AcNi5Si3 (space group Cmcm) by r2SCAN meta-GGA => cell volume V (Z = 4) 516.6 Å³
AgPtSbO6 (space group P-31c) by r2SCAN meta-GGA => unit cell volume (Z = 2) 218.0 Å³